| Compound | Space group | Functional | Free-carrier plasma frequency [eV] | Fermi-surface rms average of v_F [×10⁵ m/s] | ρ_0λ product [×10⁻¹⁶ Ω m²] | Lowest plasma frequency ω_p [eV] | Plasma frequency along the direction where it is highest [eV] | ρλ along the most favorable axis [×10⁻¹⁶ Ω m²] |
|---|---|---|---|---|---|---|---|---|
| AgGa2Sn2 | P4/mbm | r2SCAN meta-GGA | 7.21 | 10.4 | 10.6 | 6.63 | 8.25 | 8.54 |